Simulation summary

Calculations on TeSe₂ (space group C2, No. 5) with SevenNet-l3i5+D3(BJ) (machine-learned potential) (remark: doubtful: it relaxed to a cell whose proportions differ from the given one's by over 8%) yield a volume of the unit cell (Z = 2) of 164.4 Å³. With PET-OMAD-S (machine-learned potential), we obtain for Hf₄C₃N (space group Cmmm, No. 65) a unit cell volume of 192.4 Å³ and a number of atoms in the cell of 16. Calculations on Sc₄Zn₃Al (space group R3̄m, No. 166) with PET-OMAD-S (machine-learned potential) yield a cell volume (hexagonal axes, Z = 3) of 437.4 Å³. Calculations on Hf₅Ru₃ (space group P4/mmm, No. 123) with HISS yield a volume of the conventional unit cell of 144.2 Å³ and a number of formula units Z of 1. Calculations on La₂SnS₅ (space group Pbam, No. 55) with PET-OMAD-S (machine-learned potential) (remark: doubtful: it relaxed to a cell whose proportions differ from the given one's by over 8%) yield a unit cell volume of 358.3 Å³ and a number of atoms in the cell of 16. Calculations on HgMn₃O₆ (space group P2/m, No. 10) with r2SCAN+U yield a unit-cell volume of 250.8 Å³ and a number of formula units Z of 2. With r²SCAN, we obtain for ReB2-type ruthenium diboride a volume of the conventional unit cell of 53.22 Å³ and a number of formula units Z of 2. With MACE-MPA-0 (machine-learned potential), we obtain for PdNiGe2 (space group P21/m) a volume of the conventional unit cell (Z = 2) of 121.2 Å³. With rev-vdW-DF2, we obtain for Sn₂MgO₃ (space group P2₁/m, No. 11) a unit-cell volume of 217.3 Å³, a number of formula units Z of 2 and a volume per atom of 18.11 Å³. Calculations on MnPt₆Ni₅ (space group Immm, No. 71) with PET-OMat-S (machine-learned potential) yield a volume of the conventional unit cell (24 atoms) of 321.9 Å³ and a volume per atom of 13.41 Å³. With GGA-PBEsol, we obtain for Sc₂AlGaSiO₈ (space group Cm, No. 8) a volume of the conventional unit cell (26 atoms) of 270.0 Å³. Calculations on Li₇W₅O₁₆ (space group P1, No. 1) with r2SCAN+U yield a cell volume V of 292.9 Å³, a number of atoms in the cell of 28 and a volume per atom of 10.46 Å³. Calculations on Pt2ZnGe2 (space group P-3m1) with r²SCAN yield a unit cell volume (Z = 1) of 83.95 Å³. Calculations on WMo₂S₃Se₃ (space group Cm, No. 8) with PBE+D3(BJ) yield a unit cell volume (18 atoms) of 334.6 Å³ and a volume per atom of 18.59 Å³. Calculations on Ag₂BeSnS₄ (space group I4̄, No. 82) with HSE06 yield a volume of the conventional unit cell (Z = 2) of 340.6 Å³. With HSE06, we obtain for SrTiF5 (space group C2/c) a unit cell volume (Z = 4) of 466.4 Å³.